First-principles data

Formula, Space group, Functional, Result
CsSiN2H, C2/c, r2SCAN+rVV10, conventional cell volume (40 atoms) 607.6 Å³
ZnSnSb₂ (zinc tin antimonide), I-42d, PBEsol, volume of the conventional unit cell 497.2 Å³; number of atoms in the cell 16
TiRu₅Al₄, P4/mmm, PBEsol, unit-cell volume (Z = 1) 133.9 Å³; volume per atom 13.39 Å³
KBiZr₂O₆, Amm2, PBEsol, unit cell volume (20 atoms) 286.7 Å³; volume per atom 14.34 Å³
1T-platinum diselenide, -, rev-vdW-DF2, volume of the unit cell 61.66 Å³; number of formula units Z 1
VCl₃·6H₂O, R-3c, r2SCAN+rVV10, unit cell volume (hexagonal axes) 1437 Å³; number of atoms in the cell 132; volume per atom 10.89 Å³
LiNbO₃ (LN), Pm-3m, vdW-DF-C09, unit cell volume (5 atoms) 61.17 Å³; volume per atom 12.23 Å³
LaGa₃Al, I4mm, PBEsol, cell volume (Z = 2) 201.8 Å³
MgHgZnCdTe₄, Cm, SevenNet-l3i5 (machine-learned potential), cell volume (16 atoms) 550.9 Å³
AlBP₂, P-4m2, PET-OMat-S (machine-learned potential), unit-cell volume 64.17 Å³; number of atoms in the cell 4
Sc₂InYN₄, R3m, PET-OMat-S (machine-learned potential), cell volume V (hexagonal axes) 304.2 Å³; number of formula units Z 3; volume per atom 12.68 Å³
Sr2Ni8P, Amm2, r2SCAN, unit cell volume 320.8 Å³; number of formula units Z 2